First-principles data

- rhombohedral Sc2MgZrRh4 in R-3m: r2SCAN Bader volume averaged over Sc sites 10.0 Å³, Bader volume averaged over Mg sites 5.5 Å³, Bader volume averaged over Zr sites 12.8 Å³, Bader volume averaged over Rh sites 23.2 Å³